{"compound": "a-HfSiO₄ covered by crystalline Mo₃TiN₄, with 7 O/nm² at the interface", "method": "DFT-r2SCAN", "remark": "a learned potential made the glass; this method failed its lab check", "effective metal work function [eV]": 5.934}
{"compound": "Sr3Au on amorphous HfO2", "method": "DFT-r2SCAN", "remark": "a learned potential made the glass; this method failed a lab check: effective work function on HfO₂", "effective metal work function [eV]": 3.26}
{"compound": "a-Al₂O₃ covered by Zr₃Hf", "method": "DFT-r2SCAN", "remark": "a learned potential made the glass; this method failed a lab check: effective work function on HfO₂", "effective metal work function [eV]": 3.73}
{"compound": "a-HfO₂ covered by Ag₃Mo", "method": "DFT-r2SCAN", "remark": "a learned potential made the glass; this method failed a lab check: effective work function on HfO₂", "effective metal work function [eV]": 4.021}
{"compound": "crystalline NbPd on amorphous HfO2", "method": "DFT-r2SCAN", "remark": "a learned potential made the glass; this method failed its lab check", "effective metal work function [eV]": 4.102}